DFT results

| crystal | symmetry | theory | Reuss bulk modulus K_R at room temperature (r2SCAN) [GPa] |
|---|---|---|---|
| La1 Ni2 P2 | P4/nmm | r2SCAN, Reuss's bound at 300 K | 128.6 |